compound, space group, case, theory, lattice thermal conductivity (a) [W/(m K)], lattice thermal conductivity (b) [W/(m K)], lattice thermal conductivity (c) [W/(m K)]
Sc₂CrTeO₈, Cmmm, at 600 K, r²SCAN, 8.7, 6.2, 10